First-principles data

With DFT-r2SCAN, we obtain for Hf2InAl in P4/mmm (remark: metallic, and in good metals electrons carry most of the heat) a Pugh's ratio B/G of 1.84, a longitudinal sound velocity v_L of 4.30 km s⁻¹, a transverse wave speed c_T of 2.42 km s⁻¹, a mean sound velocity v_m of 2.69 km s⁻¹, a Debye temperature θ_D of 295 K and a glass limit of κ_lat of 0.69 W m-1 K-1.
Calculations on SnScAgSe3 in Cmcm with DFT-r2SCAN yield a Pugh's ratio B/G of 1.95, a longitudinal sound velocity v_L of 3.49 km s⁻¹, a transverse wave speed c_T of 1.93 km s⁻¹, a mean sound velocity v_m of 2.15 km s⁻¹, a Debye temperature θ_D of 218 K and a glass limit of κ_lat of 0.48 W m-1 K-1.
Calculations on RuCoMg2Ge2 in Ibam with DFT-r2SCAN (remark: metallic, and in good metals electrons carry most of the heat) yield a Pugh's ratio B/G of 1.91, a longitudinal sound velocity v_L of 5.35 km s⁻¹, a transverse wave speed c_T of 2.97 km s⁻¹, a mean sound velocity v_m of 3.30 km s⁻¹, a Debye temperature θ_D of 387 K and a glass limit of κ_lat of 0.97 W m-1 K-1.
With r²SCAN+rVV10, we obtain for GeAs2Te4 in Pnma a Pugh's ratio B/G of 2.54, a longitudinal sound velocity v_L of 2.61 km s⁻¹, a transverse wave speed c_T of 1.32 km s⁻¹, a mean sound velocity v_m of 1.48 km s⁻¹, a Debye temperature θ_D of 143 K and a glass limit of κ_lat of 0.31 W m-1 K-1.